Computed values

In₄PbGe₃Te₄ (Cm) by rVV10 → cell volume 827.3 Å³, number of formula units Z 2, volume per atom 34.47 Å³